crystal, space group, system, functional, result
Bi4In2Se9, P-3c1, -, "AMSET without the carriers' screening of phonons (r2SCAN's bands fitted to HSE06's, with spin-orbit coupling)", share of polar phonons in the pure crystal's scattering of holes at 600 K 98 %; ratio of the best axis's peak power factor with holes at 600 K by AMSET to the worst axis's at that doping 1.2; peak power factor with holes at 600 K by AMSET along the best axis 3.9 μW/(cm K²); conductivity with 10¹⁹ holes per cm³ at 600 K by AMSET 23 S/cm; mobility with 10¹⁹ holes per cm³ at 600 K by AMSET 14 cm²/(V s)
triclinic NbRe5Te8, No. 1, "temperature: 600, bands: hse06, carriers: holes, doping: 19", "AMSET without the carriers' screening of phonons (r2SCAN's bands fitted to HSE06's, with spin-orbit coupling)", share of polar phonons in the pure crystal's scattering of holes at 600 K 63 %; rate at which polar phonons scatter holes in the pure crystal at 600 K 8.7 per ps; Seebeck coefficient with 10¹⁹ holes per cm³ at 600 K by AMSET 373 μV/K
MgCd3Se4, P-43m, -, "AMSET without the carriers' screening of phonons (r2SCAN's bands fitted to HSE06's, with spin-orbit coupling)", share of polar phonons in the pure crystal's scattering of holes at 600 K 95 %; ratio of the best axis's peak power factor with holes at 600 K by AMSET to the worst axis's at that doping 1.0; peak power factor with holes at 600 K by AMSET along the best axis 8.7 μW/(cm K²); conductivity with 10¹⁹ holes per cm³ at 600 K by AMSET 12 S/cm; mobility with 10¹⁹ holes per cm³ at 600 K by AMSET 8 cm²/(V s)